We ran a dielectric-dependent hybrid + spin-orbit coupling on the junction between PbTiO$_{3}$ and LaGaO$_{3}$, pseudomorphic on LaGaO$_{3}$(001) and found that its hole barrier from the first layer into the second is 1.209 eV, its theoretical first layer's gap is 2.383 eV and its theoretical second layer's gap is 5.822 eV.